NiO (nickelous oxide) (P63/mmc) by r2SCAN => total spin moment per formula unit 0.00 μB
BaCdSb (Cmc21) by r2SCAN => net moment per formula unit 0.00 μB
RbErTe4 (P4/nbm) by r2SCAN (remark: 4f moments left out) => total spin moment 0.00 μB/formula unit
Ho3Hg (Pnma) by PBE (remark: 4f moments left out) => magnetic moment per formula unit 0.00 μB
Zn3Fe2SiS8 (Aem2) by r2SCAN => total magnetic moment 0.00 μB per formula unit
Mg3WO6 (R-3) by r²SCAN+rVV10 => magnetic moment 0.00 μB/formula unit
ThOBr2 (P63/mmc) by r2SCAN => magnetic moment 0.00 μB/formula unit
cubic Laves phase NdMg2 by r2SCAN (remark: 4f moments left out) => magnetic moment 0.00 μB/formula unit
Cs4Au2O (Pmma) by r²SCAN+rVV10 => net magnetic moment 0.00 μB per formula unit
TaAu4 (I4/m) by r2SCAN => net magnetic moment 0.00 μB per formula unit
HfAuIn (P63mc) by r2SCAN => magnetic moment per formula unit 0.00 μB
Mg4Hg3ZnSi8P16 (I-4) by r²SCANh => magnetic moment 0.00 μB per formula unit
Rb2V2Br3Cl3 (Pm) by PBEsol (remark: not the ground state; doubtful: two programs disagree under PBEsol) => magnetic moment 6.00 μB per formula unit
CeGaO3 (cerium gallate) (Pnma) by r²SCAN+U => total magnetic moment per formula unit 1.0 μB
TiO2 (P-3m1) by r²SCAN+rVV10 => magnetic moment per formula unit 0.00 μB
B2SeS (Cm) by HSE06+D3 => magnetic moment per formula unit 0.00 μB
Nb3NiO8 (Cm) by r2SCAN (remark: another spin order may be lower) => net magnetic moment 2.00 μB per formula unit
MgCd2Te3 (Cc) by r²SCAN+rVV10 => total spin moment 0.00 μB/formula unit
Li4Ba3As4 (Immm) by r2SCAN => net moment 0.00 μB/formula unit
Gd2Cu (I4/mmm) by r2SCAN => magnetic moment 15.89 μB per formula unit
RbAuF6 (R-3) by r2SCAN => net moment 0.00 μB/formula unit
Zn2VN3 (Imm2) by r2SCAN => total magnetic moment 0.00 μB/formula unit
Cs4Hg3ZnIn2Al2Te12 (C2/c) by r2SCAN => total magnetic moment per formula unit 0.00 μB
Tl4MoO5 (Cc) by r2SCAN => total magnetic moment per formula unit 0.00 Bohr magnetons
H3POCl2 (P1) by r²SCAN+D4 => magnetic moment 0.00 μB per formula unit
MgTeO3 (magnesium tellurite) (P1) by r²SCAN+rVV10 => magnetic moment 0.00 μB/formula unit
Li4Ag2Ga (C2) by r²SCAN+rVV10 => magnetic moment 0.00 μB per formula unit
ScMn2Ga4 (I4/mmm) by r²SCAN+SOC (remark: other calculations of this phase find no net moment) => net magnetic moment 5.69 μB per formula unit
Be5CN2 (R-3m) by r2SCAN => magnetic moment 0.00 μB per formula unit
CoPt3 (Cmmm) by HSE06 => total spin moment 3.26 μB/formula unit
gamma-LiV2O5 by PBEsol (remark: other calculations of this phase find no net moment) => total spin moment 1.00 μB/formula unit
TlMnInF6 (P-31c) by r²SCAN+U => net moment per formula unit 5.00 μB